Simulation summary

r²SCAN+D3(BJ) predicts that orthorhombic Ti2HfO (#65) has a unit cell volume of 114.1 Å³ and a number of formula units Z of 2.